[r2SCAN] Si (Pbam, No. 55): mean electron effective mass = 0.35 m_e; vs experiment: Si (phase not stated): electron mass = 0.19 m_e (light electrons (smaller of two masses))
[r2SCAN] skutterudite Sn₃Ir₂Se₃, absolute temperature 600 K: median free path (heat carriers) = 81 nm, median speed (heat carriers) = 2.4 km/s, median lifetime (heat carriers) = 32 ps
[r2SCAN] ordered Hf₀.₈₇₅Zr₀.₁₂₅O₂ (P1, No. 1), (001) surface, 2 O termination above 2 O, 2 Hf, 2 Hf, 2 O, 2 O, 2 O, 2 O and HfZr, from the bulk band edges: surface ionization energy = 8.03 eV
[SevenNet-0 (machine-learned potential)] GeSi15 (Amm2), neutral Si interstitial, 32-atom cell, Si-rich: formation energy = 2.46 eV
[r2SCAN with HSE06 band edges] ilmenite-type ZnSnO₃ (R3̄, No. 148), native oxygen interstitial (Oᵢ): emission width at 300 K (electron capture at charge +1) = 0.71 eV
[r2SCAN] PdPtSb (Pnma, No. 62): field gradient Vzz (Pd) = 3.31 ×10²¹ V/m², field gradient's asymmetry (Pd) = 0.52, quadrupole coupling size (Pd) = 52.8 MHz, highest NQR line (Pd) = 15.1 MHz, field gradient Vzz (Sb) = 17.5 ×10²¹ V/m², field gradient's asymmetry (Sb) = 0.19
[r2SCAN+rVV10] InSnF₃ (Cm, No. 8), 119Sn Mössbauer spectrum: isomer shift against CaSnO3 or SnO2 (Sn) = 3.12 mm/s, quadrupole splitting (Sn) = 1.79 mm/s, field gradient Vzz (Sn) = -21.5 ×10²¹ V/m², field gradient's asymmetry (Sn) = 0.13
[r2SCAN] Rb₃RhO₃ (Cmcm, No. 63): mean Bader basin volume (Rb) = 26.3 Å³, mean Bader basin volume (Rh) = 22.2 Å³, mean Bader basin volume (O) = 17.8 Å³
[r2SCAN] ordered SrSn₀.₅Ge₁.₅ (Pnma, No. 62): states at Fermi level with spin-orbit coupling = 0.26 per eV per atom
[G0W0@r2SCAN (with r2SCAN's spin-orbit coupling added)] Na₂ZnSe₂ (Ibam, No. 72): calculated least direct gap by G0W0 with spin-orbit coupling = 3.57 eV, calculated excess of the least direct gap over the band gap by G0W0 with spin-orbit coupling = 0.00 eV
[r2SCAN] LaBiO₄ (I4₁/a, No. 88): energy above hull = 27 meV/atom, cohesive energy = 5.08 eV/atom, density = 7.60 g/cm³, formation energy with spin-orbit coupling = -2.077 eV/atom
[r2SCAN+rVV10] VW₃Se₈ (P6̄m2, No. 187), absolute temperature 600 K: frequency below which heat is carried in 100 nm grains (50%) = 78 cm-1, frequency below which heat is carried in 100 nm grains (90%) = 122 cm-1
[r2SCAN+rVV10 and r2SCAN] Ag₂SiTe₃ (Cc, No. 9): elastic constant (C11) = 57.2 GPa, elastic constant (C12) = 29.3 GPa, elastic constant (C13) = 26.1 GPa, elastic constant (C22) = 76.0 GPa, elastic constant (C23) = 32.0 GPa, elastic constant (C33) = 67.2 GPa
[r2SCAN+U] MnTi2O5 (C2/c): vibrational free energy (50 K) = 68 meV/atom, vibrational free energy (100 K) = 67 meV/atom, vibrational free energy (200 K) = 60 meV/atom, vibrational free energy (298 K) = 45 meV/atom, vibrational free energy (600 K) = -35 meV/atom, vibrational free energy (1000 K) = -197 meV/atom
[r2SCAN+rVV10] Cs2HfAt6 (Fm-3m): energy above hull = 0.0 meV/atom, density = 6.77 g/cm³, formation energy with spin-orbit coupling = -1.076 eV/atom
[r2SCAN with HSE06 band edges] CaGeO3 (P-1), O vacancy, site 2i at 0.36 0.88 0.62, in the growth that favours it most (remark: further charges may be stable): formation energy with Fermi level at valence band top (charge +2) = -3.82 eV, formation energy with Fermi level at valence band top (charge 0) = 0.56 eV
[r2SCAN] Sr₂BiAuO₆ (C2/m, No. 12): nearest neighbours (Au–O) = 1.99 Å, nearest neighbours (Bi–O) = 2.04 Å, nearest neighbours (Sr–O) = 2.45 Å
[HSE06] AlN glass, iron on the aluminum site (Fe_Al), arithmetic mean over sites (remark: this method missed its lab check in oxides; a learned potential made the glass): vertical level above valence band (charge -2 to -1) = 2.66 eV, vertical level below conduction band (charge -2 to -1) = 0.85 eV
[r2SCAN + spin-orbit coupling] Sr₂ZnN₂ (I4/mmm, No. 139) (remark: The undoped crystal's own electrons and holes change the coefficient by 10 μV/K or more up to 10¹⁸ per cm³ at 900 K, and the second set's often at heavier doping and lower temperature too. Those values hang on the gap, and on giving electrons and holes the same relaxation time. r2SCAN usually makes a gap too narrow. HSE06 gives these bands a gap of 1.64 eV): undoped Seebeck coefficient with scattering by density of states (600 K) = -837 μV/K, undoped Seebeck coefficient with scattering by density of states (900 K) = -471 μV/K
[MACE-MPA-0 (machine-learned potential)] MgZnCdSnSe₄ (I4̄, No. 82): lowest optical phonon at the zone centre (negative if imaginary) = 33.46 cm⁻¹
[r2SCAN] CaLa2S2F4 (I4/mmm): rms displacement at 298 K (Ca, c) = 0.087 Å, rms displacement at 298 K (Ca, perpendicular to c) = 0.081 Å, rms displacement at 298 K (La, c) = 0.078 Å, rms displacement at 298 K (La, perpendicular to c) = 0.070 Å, rms displacement at 298 K (S, c) = 0.084 Å, rms displacement at 298 K (S, perpendicular to c) = 0.080 Å
[r2SCAN+U] NaCoPaO₄ (Imma, No. 74): quadrupole coupling size (Co) = 79.1 MHz, highest NQR line (Co) = 15.3 MHz
[r2SCAN] calcite-type ScBO₃, (101̄4) surface, O termination above ScBO: filled surface states above valence top = 0.51 eV, tensile surface stress averaged over directions = 1.1 N/m
[PBEsol+DMFT at 600 K with a fixed double counting] Dy₂Mo₃Si₄ (P2₁/c, No. 14) (remark: 4f levels left out): magnetic ions' share of the states at the poorer edge of the gap by DMFT, taken as 0 if there is no gap or a wide band sets it = 0.00 %